Simulation summary

Task: estimate the DFT (r2SCAN) result for Rh₃Te₄ (space group C2/m).
Answer: partial DOS of Rh 4d states at EF per eV and Rh atom 0.44, partial DOS of Te 5s states at EF per eV and Te atom 0.030 and partial DOS of Te 5p states at EF per eV and Te atom 0.34

Task: estimate the hybrid DFT (HSE06) result for ruthenia (space group P2₁/c).
Answer: magnitude of the largest Ru magnetic moment within atomic spheres 0.81 μB

Q: What does r2SCAN+rVV10 give for SnTeS₄ (space group C2/m)?
A: The mean atomic volume is 24 Å³ per atom.

Q: What does DFT (r2SCAN) give for the ZnBe₃O₄ (103) surface (space group I4̄2m) (top layer half a plane of O, then Be, from the bulk band edges)?
A: The E_vac − E_VBM is 7.2 eV.

Q: What does DFT (r2SCAN) give for LaCu2F6 (space group C2/m)?
A: The magnetic moment on the copper atom is 0.43 μB.

Task: estimate the r2SCAN+U, at the ground state's structure result for Sr2BN2F (space group Pnma).
Answer: estimated energy separation from the Ce³⁺ 5d state to the conduction band minimum 0.33 eV

Task: estimate the DFT (r2SCAN) result for Fe₃Al₂Si (space group P6₃/mmc).
Answer: abs. cross section per particle volume (small sphere in water, 400–700 nm) 11 μm²/μm³ and abs. cross section per particle volume (small sphere in water, 700–1350 nm) 4.2 μm²/μm³

Q: What does DFT (r2SCAN) give for the TaPt₂ (100) surface (space group Cmcm) (top layer Pt, then Ta)?
A: The electron work function is 5.4 eV.

Task: estimate the DFT (r2SCAN) result for Sc₅Au₂Ga₂ (space group Cmce).
Answer: avg. Bader vol. (Sc) 12.1 Å^3, avg. Bader vol. (Au) 33.8 Å^3 and avg. Bader vol. (Ga) 28.2 Å^3

Q: What does HSE03 give for MnPtNi₂ (space group C2/m)?
A: The DOS within ~0.4 eV of EF is 0.380 states/eV per atom, the spin polarization ratio near the Fermi energy is -36.10 % and the largest local spin magnetic moment μ_spin is 4.214 μB.

Q: What does strained cells' levels (r2SCAN, without spin-orbit coupling) give for La₂OSe₂ (space group P2₁/c)?
A: The hole deformation potential is 2.7 eV.

Task: estimate the DFT (r2SCAN) result for Ba₂PtHfO₆ (space group Fm3̄m).
Answer: shear modulus μ 102 GPa, E-modulus 258 GPa, Poisson's ratio 0.26, ρ 9.01 g/cc, B 178 GPa and universal anisotropy index A^U 0.23

Task: estimate the DFT (r2SCAN) result for VMn₆Ga₃ (space group P2₁/m).
Answer: NN V–Mn separation 2.58 Å, NN Mn–Ga separation 2.59 Å and nearest-neighbour Mn–Mn distance 2.63 Å

Q: What does DFT (r2SCAN) give for LaMgAuP2 (space group P3m1)?
A: The incompressibility is 78 GPa.

Task: estimate the DFT (r2SCAN) result for RbAtF (space group I4/mmm).
Answer: r2SCAN band gap without spin-orbit coupling 1.06 eV

Task: estimate the r2SCAN + SOC result for hole carriers in beta-plumbous oxide.
Answer: thermoelectric power (TEP) at 600 K with doping of 1e+18 per cubic centimetre 823 μV K⁻¹, thermoelectric power (TEP) at 600 K with doping of 1e+19 per cubic centimetre 624 μV K⁻¹, thermoelectric power (TEP) at 600 K with doping of 1e+20 per cubic centimetre 426 μV K⁻¹ and thermoelectric power (TEP) at 600 K with doping of 1e+21 per cubic centimetre 229 μV K⁻¹

Q: What does r2SCAN+SOC give for a neutral N vacancy (next to 4 Mo and 1 Ta) in Ta2MoN3 (space group Pmc21) (24-atom cell, from the pure elements) (remark: doubtful: it includes the strain energy of another functional's geometry)?
A: The defect formation energy is 0.7 eV.

Q: What does DFT (r2SCAN) give for MgGeP2O8 (space group C2/m)?
A: The shortest bond length from Mg to its first coordination sphere is 1.971 Å and the largest Mg–ligand distance in the first coordination shell is 2.218 Å.

Q: What does SevenNet-0 (machine-learned potential) give for V4InC2Sb (space group P-6m2)?
A: The mean atomic volume is 13 Å³ per atom.

Q: What does DFT (r2SCAN) give for the Al₃Te₅ (201) surface (space group P2₁/c) (remark: perhaps lowered by a distortion)?
A: The surface formation energy is 0.3 J m-2.

Q: What does r2SCAN+U give for Cs₂Mn(SO₄)F₃ (space group P2₁/c)?
A: The C44 is 12.8 GPa, the C55 is 9.4 GPa, the C66 is 12.6 GPa, the C15 is 0.4 GPa, the C25 is 0.2 GPa and the C35 is 0.5 GPa.

Task: estimate the DFT (r2SCAN) result for Cu₂B₂Se₃S (space group C2).
Answer: NN B–S separation 1.95 Å, NN B–Se separation 2.09 Å and NN Cu–S separation 2.26 Å

Q: What does hybrid DFT (HSE06) give for ZnGa₂Se₃S (space group Cm)?
A: The calculated band gap Eg is 2.2 eV.

Task: estimate the r2SCAN+rVV10 with HSE06 band edges result for F-43m YPtSb(110) on Pnma GeSe(100).
Answer: valence band lineup (YPtSb measured from GeSe) 0.96 eV and conduction band lineup (YPtSb measured from GeSe) 0.27 eV